Simulation summary

r²SCAN gives Ca11Al14O32 in C2 a wavenumber of the most intense infrared band of 847 1/cm, an infrared intensity IIR of the strongest IR-active phonon of 2558 km/mol, a total integrated IR intensity of 33275 km/mol and a highest polar LO phonon frequency of 987 1/cm.